DFT (r2SCAN) gives a Lu5Si3/6H-SiC(0001) Schottky contact an interfacial energy of 1.50 J/m2.

DFT (r2SCAN) predicts that a Hf2Pd/SiGe(110) Schottky contact has an interfacial energy of 0.37 J/m2.

DFT (r2SCAN) predicts that a WRh3/3C-SiC(110) Schottky contact has an interfacial energy of 1.95 J/m2.

DFT (r2SCAN) gives a CoGa/ZnO(000-1) Schottky contact an interfacial energy of 1.25 J/m2.

DFT (r2SCAN) predicts that NbSi2 on GaAs(110) has an interfacial energy of 1.34 J/m2.

DFT (r2SCAN) gives a ScP/6H-SiC(000-1) Schottky contact an interfacial energy of 1.92 J/m2.

DFT (r2SCAN) gives Zr on ZnSe(110) an interfacial energy of -0.74 J/m2.

DFT (r2SCAN) predicts that a SrGe/BP(001) Schottky contact has an interfacial energy of 0.05 J/m2.

DFT (r2SCAN) predicts that LaSi on InAlP2(001) has an interfacial energy of -0.75 J/m2.

DFT (r2SCAN) gives a ZrN/InGaP2(110) Schottky contact an interfacial energy of 1.43 J/m2.

DFT (r2SCAN) predicts that a CoSi/Si(001) Schottky contact has an interfacial energy of 1.53 J/m2.

DFT (r2SCAN) gives ZrC on CdS(000-1) an interfacial energy of -0.64 J/m2.

DFT (r2SCAN) gives a LaPd3/Ge(110) Schottky contact an interfacial energy of 0.08 J/m2.

DFT (r2SCAN) gives a Zr5Si3/6H-SiC(0001) Schottky contact an interfacial energy of 1.73 J/m2.

DFT (r2SCAN) gives WN on β-Ga2O3(-201) an interfacial energy of -1.43 J/m2.

DFT (r2SCAN) gives Ti2Pd on AlP(110) an interfacial energy of 0.35 J/m2.